Crystal  Space group  System  Functional  Remark  Result
Nb4Ru4Ir5  I4/m, #87  -  r²SCAN  -  E above hull 84 meV per atom; E_coh per atom 7.08 eV per atom; DOS(EF) 0.55 per eV per atom; band-structure Sommerfeld coefficient γ_band 17.0 mJ/(mol K²); ρ 14.71 g/cc; E_form (SOC) -0.419 eV per atom
Ti6CN2O3 (1 0 0)  C2/m, #12  6.4 Å thick layer  PBEsol+DMFT  -  Sommerfeld coefficient γ 15.49 mJ/(mol K²)
ZrTi2N  Cmmm  -  PBEsol+DMFT  -  Sommerfeld coefficient γ 3.896 mJ/(mol K²)
Ba4Ga3Ge  Pmm2  -  r²SCAN  -  E above hull 47 meV per atom; E_coh per atom 3.10 eV per atom; DOS(EF) 0.36 per eV per atom; band-structure Sommerfeld coefficient γ_band 6.80 mJ/(mol K²); ρ 4.91 g/cc
Sr2PtZn3Al4  P-4m2, #115  -  r²SCAN  -  E above hull 84 meV per atom; E_coh per atom 3.27 eV per atom; DOS(EF) 0.43 per eV per atom; band-structure Sommerfeld coefficient γ_band 10.2 mJ/(mol K²); ρ 5.49 g/cc; E_form (SOC) -0.458 eV per atom
Ni2IrZnB  P4/mmm  -  r²SCAN  -  E above hull 111 meV per atom; E_coh per atom 5.00 eV per atom; DOS(EF) 0.13 per eV per atom; band-structure Sommerfeld coefficient γ_band 1.50 mJ/(mol K²); ρ 11 g/cc; E_form (SOC) -0.170 eV per atom
Ag2PtF6  R-3, #148  -  r2SCAN+rVV10  -  phonon entropy Sph(50 K) 44.1 J/(mol K); phonon entropy Sph(100 K) 105.3 J/(mol K); phonon entropy Sph(200 K) 203.4 J/(mol K); phonon entropy Sph(298 K) 274.5 J/(mol K); phonon entropy Sph(600 K) 418.5 J/(mol K); phonon entropy Sph(1000 K) 529.2 J/(mol K)
YPdCuSn2  I-4m2, #119  -  r²SCAN  -  E above hull 90 meV per atom; E_coh per atom 4.25 eV per atom; DOS(EF) 0.35 per eV per atom; band-structure Sommerfeld coefficient γ_band 4.10 mJ/(mol K²); ρ 7.78 g/cc; E_form (SOC) -0.520 eV per atom
ordered Hf0.125Ti0.125Zr0.75  Cmmm, #65  at the lattice parameters of HfTiNb6  PBEsol+DMFT  -  Sommerfeld coefficient γ 2.676 mJ/(mol K²)
Ta5W11  Pm  -  r²SCAN  -  E above hull 26 meV per atom; E_coh per atom 8.05 eV per atom; DOS(EF) 0.37 per eV per atom; band-structure Sommerfeld coefficient γ_band 14.1 mJ/(mol K²); ρ 18.5 g/cc; E_form (SOC) -0.086 eV per atom
BaSn2Bi2  R-3m, #166  -  r2SCAN+rVV10  -  E above hull 65 meV per atom; E_coh per atom 3.28 eV per atom; DOS(EF) 0.03 per eV per atom; band-structure Sommerfeld coefficient γ_band 0.30 mJ/(mol K²); ρ 7.40 g/cc; E_form (SOC) -0.416 eV per atom
Hg2Ta2O7 pyrochlore  -  -  r2SCAN, harmonic  -  band-edge frequency ratio f_upper/f_lower of the first phononic bandgap calculated with r2SCAN (1 if no gap exists) 1.1; E_ZPE (r2SCAN) 56.2 meV per atom; harmonic vibrational entropy at 298 K from r2SCAN 288 J/(mol K)
Sr2V3O9  Cc, #9  -  harmonic phonons (r2SCAN+U, with PBEsol+U's Born charges)  -  upper limit over lower limit of the lowest-frequency gap in the r2SCAN+U phonon spectrum (set to 1 without a gap) 1.44; E_ZPE (r²SCAN+U) 69.7 meV per atom; r2SCAN+U vibrational entropy S_vib at 298 K 298 J/(mol K); phonon heat capacity at 298 K in the harmonic approximation (r2SCAN+U) 262 J/(mol K)
C16 RhZr2  -  -  PBEsol+DMFT  -  Sommerfeld coefficient γ 10.149 mJ/(mol K²)
Ca2Mg3Au9  C222, #21  -  r²SCAN  -  E above hull 0.0 meV per atom; E_coh per atom 3.49 eV per atom; DOS(EF) 0.25 per eV per atom; band-structure Sommerfeld coefficient γ_band 8.1 mJ/(mol K²); ρ 11.74 g/cc; E_form (SOC) -0.633 eV per atom
YZr7  Fm-3m  -  r²SCAN  -  E above hull 125 meV per atom; E_coh per atom 5.37 eV per atom; DOS(EF) 1.49 per eV per atom; band-structure Sommerfeld coefficient γ_band 28.16 mJ/(mol K²); ρ 6.25 g/cc
Ag3AuS2  I4132  -  r²SCAN  -  phonon entropy Sph(50 K) 63.6 J/(mol K); phonon entropy Sph(100 K) 130.8 J/(mol K); phonon entropy Sph(200 K) 218.4 J/(mol K); phonon entropy Sph(298 K) 274.8 J/(mol K); phonon entropy Sph(600 K) 376.8 J/(mol K); phonon entropy Sph(1000 K) 453.0 J/(mol K)
Mn3Ir  Pm-3m, #221  -  PBEsol+DMFT  -  Sommerfeld coefficient γ 31.012 mJ/(mol K²)
WAlSi  P3_212, #153  -  r²SCAN  -  E above hull 0.0 meV per atom; E_coh per atom 5.66 eV per atom; DOS(EF) 0.49 per eV per atom; band-structure Sommerfeld coefficient γ_band 3.48 mJ/(mol K²); ρ 9.34 g/cc; E_form (SOC) -0.234 eV per atom
CrRh3  Pm-3m, #221  -2% (001) biaxial strain  PBEsol+DMFT  -  Sommerfeld coefficient γ 27.144 mJ/(mol K²)
Sr3US6  R-3c  -  r2SCAN+rVV10  -  phonon entropy Sph(50 K) 41 J/(mol K); phonon entropy Sph(100 K) 122 J/(mol K); phonon entropy Sph(200 K) 254 J/(mol K); phonon entropy Sph(298 K) 344 J/(mol K); phonon entropy Sph(600 K) 512 J/(mol K); phonon entropy Sph(1000 K) 638 J/(mol K)
CaIn4Ga2  Cmmm  -  r²SCAN  -  E above hull 99 meV per atom; E_coh per atom 2.66 eV per atom; DOS(EF) 0.44 per eV per atom; band-structure Sommerfeld coefficient γ_band 7.21 mJ/(mol K²); ρ 6.14 g/cc
Ag2CuBrCl3  R-3m, #166  -  r2SCAN+U  -  E above hull 50 meV per atom; DOS(EF) 0.67 per eV per atom; band-structure Sommerfeld coefficient γ_band 11.13 mJ/(mol K²); ρ 4.84 g/cc
Nb5GaAs2  I4/mcm  -  r²SCAN  -  E above hull 0.0 meV per atom; E_coh per atom 5.70 eV per atom; DOS(EF) 0.45 per eV per atom; band-structure Sommerfeld coefficient γ_band 8.48 mJ/(mol K²); ρ 8.58 g/cc
Zn3Ga2Al  P63/mmc  -  r²SCAN  -  E above hull 95 meV per atom; E_coh per atom 2.19 eV per atom; DOS(EF) 0.33 per eV per atom; band-structure Sommerfeld coefficient γ_band 4.62 mJ/(mol K²); ρ 6.37 g/cc
Ni2CuAu  I-4m2, #119  -  r²SCAN  -  E above hull 107 meV per atom; E_coh per atom 4.08 eV per atom; DOS(EF) 1.12 per eV per atom; band-structure Sommerfeld coefficient γ_band 10.60 mJ/(mol K²); ρ 12.53 g/cc; E_form (SOC) 0.061 eV per atom
Ba2GaSbO6  Fm-3m, #225  -  PET-OMAD-S (machine-learned potential)  -  lowest zone-center optical phonon frequency (negative if imaginary) 125.0 cm⁻¹; mean linear thermal expansivity at room temperature 11.64 ×10⁻⁶ K⁻¹; Grüneisen γ(300 K) 1.931; Cp(300 K) 212.9 J/(mol K); S(298.15 K) 234.4 J/(mol K)
NbWPd8  P4/m, #83  -  PBEsol+DMFT  -  Sommerfeld coefficient γ 14.85 mJ/(mol K²)
a-Ta-Hf-Ti-Ge-O (cation ratio Ta:Hf:Ti:Ge = 31:28:21:20)  -  -  r2SCAN+rVV10  a learned potential made the glass  S_vib(300 K) 2.33 k_B per atom; E_ZPE 73.1 meV per atom
BiAlCrO6  P4_2nm, #102  -  r²SCAN  -  CV at 50 K 15.3 J/(mol K); CV at 100 K 52.2 J/(mol K); CV at 200 K 122.4 J/(mol K); CV at 298 K 163.8 J/(mol K); CV at 600 K 205.2 J/(mol K); CV at 1000 K 216.9 J/(mol K)
NaEuCu2F8  I422, #97  -  r²SCAN  -  phonon entropy Sph(50 K) 25 J/(mol K); phonon entropy Sph(100 K) 88 J/(mol K); phonon entropy Sph(200 K) 212 J/(mol K); phonon entropy Sph(298 K) 308 J/(mol K); phonon entropy Sph(600 K) 502 J/(mol K); phonon entropy Sph(1000 K) 652 J/(mol K)
FePd5Zn4  P4/mmm, #123  -  r²SCAN  -  E above hull 14 meV per atom; E_coh per atom 3.59 eV per atom; DOS(EF) 0.31 per eV per atom; band-structure Sommerfeld coefficient γ_band 7.3 mJ/(mol K²); ρ 10.12 g/cc